Calculated properties

## monoclinic ordered Si0.5Ge0.25Sn0.25 (#8)
GFN1-xTB (tight binding) results
unit-cell volume (16 atoms): 389.5 Å³

## tetragonal AlS2 (#115)
optB86b-vdW results
unit-cell volume (3 atoms): 67.83 Å³